Calculated properties

calcium-ferrite-type CaGa2O4 in Pnma, holes
functional: r2SCAN+SOC
thermopower at 300 K for a doping level of 1e+18 cm⁻³: 762 μV/K
thermopower at 300 K for a doping level of 1e+19 cm⁻³: 564 μV/K
thermopower at 300 K for a doping level of 1e+20 cm⁻³: 366 μV/K
thermopower at 300 K for a doping level of 1e+21 cm⁻³: 171 μV/K

Bi2GeS4 in R-3m, electrons
functional: r2SCAN+SOC
remark: The undoped crystal's own electrons and holes change the coefficient by 10 μV/K or more up to 10¹⁸ per cm³ at 600 K and up to 10¹⁹ at 900 K, and the second set's often at heavier doping and lower temperature too. Those values hang on the gap, and on giving electrons and holes the same relaxation time. r2SCAN usually makes a gap too narrow. HSE06 gives these bands a gap of 0.73 eV
thermopower at 300 K for a doping level of 1e+18 cm⁻³: -369 μV/K
thermopower at 300 K for a doping level of 1e+19 cm⁻³: -186 μV/K
thermopower at 300 K for a doping level of 1e+20 cm⁻³: -57 μV/K

Ba(N$_{3}$)$_{2}$ in P2$_{1}$/m, electrons
functional: HSE06+SOC
thermopower at 300 K for a doping level of 1e+18 cm⁻³: -547 μV/K
thermopower at 300 K for a doping level of 1e+19 cm⁻³: -350 μV/K
thermopower at 300 K for a doping level of 1e+20 cm⁻³: -164 μV/K
thermopower at 300 K for a doping level of 1e+21 cm⁻³: -31 μV/K

LiBaAs in P$\bar{6}$m2, electrons
functional: r2SCAN+SOC
remark: The undoped crystal's own electrons and holes change the coefficient by 10 μV/K or more up to 10¹⁸ per cm³ at 900 K, and the second set's often at heavier doping and lower temperature too. Those values hang on the gap, and on giving electrons and holes the same relaxation time. r2SCAN usually makes a gap too narrow. HSE06 gives these bands a gap of 1.20 eV
thermopower at 300 K for a doping level of 1e+18 cm⁻³: -339 μV/K
thermopower at 300 K for a doping level of 1e+19 cm⁻³: -158 μV/K
thermopower at 300 K for a doping level of 1e+20 cm⁻³: -61 μV/K
thermopower at 300 K for a doping level of 1e+21 cm⁻³: -95 μV/K

InAl$_{2}$As$_{3}$ in Cc, holes
functional: HSE06+SOC
thermopower at 300 K for a doping level of 1e+18 cm⁻³: 483 μV/K
thermopower at 300 K for a doping level of 1e+19 cm⁻³: 289 μV/K
thermopower at 300 K for a doping level of 1e+20 cm⁻³: 120 μV/K
thermopower at 300 K for a doping level of 1e+21 cm⁻³: 46 μV/K

Ga(NH$_{3}$)F$_{3}$ in Aem2, electrons
functional: HSE06+SOC
thermopower at 300 K for a doping level of 1e+18 cm⁻³: -412 μV/K
thermopower at 300 K for a doping level of 1e+19 cm⁻³: -220 μV/K
thermopower at 300 K for a doping level of 1e+20 cm⁻³: -72 μV/K

Si-wadeite (K$_{2}$Si$_{4}$O$_{9}$), holes
functional: r2SCAN+SOC
thermopower at 300 K for a doping level of 1e+18 cm⁻³: 696 μV/K
thermopower at 300 K for a doping level of 1e+19 cm⁻³: 497 μV/K
thermopower at 300 K for a doping level of 1e+20 cm⁻³: 301 μV/K
thermopower at 300 K for a doping level of 1e+21 cm⁻³: 120 μV/K

Ba$_{4}$Ti$_{3}$O$_{10}$ in Fmm2, electrons
functional: HSE06+SOC
thermopower at 300 K for a doping level of 1e+18 cm⁻³: -589 μV/K
thermopower at 300 K for a doping level of 1e+19 cm⁻³: -391 μV/K
thermopower at 300 K for a doping level of 1e+20 cm⁻³: -192 μV/K
thermopower at 300 K for a doping level of 1e+21 cm⁻³: -40 μV/K

RbH5P2O8 in C2/c, holes
functional: r2SCAN+SOC
remark: The holes are so heavy that they may hop rather than move in bands, which the calculation assumes
thermopower at 300 K for a doping level of 1e+18 cm⁻³: 818 μV/K
thermopower at 300 K for a doping level of 1e+19 cm⁻³: 620 μV/K
thermopower at 300 K for a doping level of 1e+20 cm⁻³: 421 μV/K
thermopower at 300 K for a doping level of 1e+21 cm⁻³: 220 μV/K

BaY2MgO5 in Immm, electrons
functional: HSE06+SOC
thermopower at 300 K for a doping level of 1e+18 cm⁻³: -457 μV/K
thermopower at 300 K for a doping level of 1e+19 cm⁻³: -263 μV/K
thermopower at 300 K for a doping level of 1e+20 cm⁻³: -99 μV/K
thermopower at 300 K for a doping level of 1e+21 cm⁻³: -28 μV/K

CaGa$_{2}$SnO$_{6}$ in R$\bar{3}$, holes
functional: HSE06+SOC
thermopower at 300 K for a doping level of 1e+18 cm⁻³: 817 μV/K
thermopower at 300 K for a doping level of 1e+19 cm⁻³: 619 μV/K
thermopower at 300 K for a doping level of 1e+20 cm⁻³: 421 μV/K
thermopower at 300 K for a doping level of 1e+21 cm⁻³: 226 μV/K

Ca$_{2}$NBr in R$\bar{3}$m, holes
functional: HSE06+SOC
remark: The holes are so heavy that they may hop rather than move in bands, which the calculation assumes
thermopower at 300 K for a doping level of 1e+18 cm⁻³: 863 μV/K
thermopower at 300 K for a doping level of 1e+19 cm⁻³: 665 μV/K
thermopower at 300 K for a doping level of 1e+20 cm⁻³: 466 μV/K
thermopower at 300 K for a doping level of 1e+21 cm⁻³: 268 μV/K

LaHfTaO$_{6}$ in P$\bar{3}$1c, holes
functional: HSE06+SOC
thermopower at 300 K for a doping level of 1e+18 cm⁻³: 700 μV/K
thermopower at 300 K for a doping level of 1e+19 cm⁻³: 502 μV/K
thermopower at 300 K for a doping level of 1e+20 cm⁻³: 305 μV/K
thermopower at 300 K for a doping level of 1e+21 cm⁻³: 120 μV/K

Ti$_{3}$Sn$_{2}$O$_{10}$ in Cmm2, holes
functional: HSE06+SOC
thermopower at 300 K for a doping level of 1e+18 cm⁻³: 560 μV/K
thermopower at 300 K for a doping level of 1e+19 cm⁻³: 363 μV/K
thermopower at 300 K for a doping level of 1e+20 cm⁻³: 175 μV/K
thermopower at 300 K for a doping level of 1e+21 cm⁻³: 51 μV/K

TeSe$_{2}$O$_{6}$ in P2$_{1}$/c, holes
functional: HSE06+SOC
thermopower at 300 K for a doping level of 1e+18 cm⁻³: 520 μV/K
thermopower at 300 K for a doping level of 1e+19 cm⁻³: 324 μV/K
thermopower at 300 K for a doping level of 1e+20 cm⁻³: 149 μV/K
thermopower at 300 K for a doping level of 1e+21 cm⁻³: 32 μV/K

BaTa$_{2}$O$_{3}$(PO$_{4}$)$_{2}$ in R$\bar{3}$m, electrons
functional: HSE06+SOC
thermopower at 300 K for a doping level of 1e+18 cm⁻³: -510 μV/K
thermopower at 300 K for a doping level of 1e+19 cm⁻³: -313 μV/K
thermopower at 300 K for a doping level of 1e+20 cm⁻³: -129 μV/K
thermopower at 300 K for a doping level of 1e+21 cm⁻³: -81 μV/K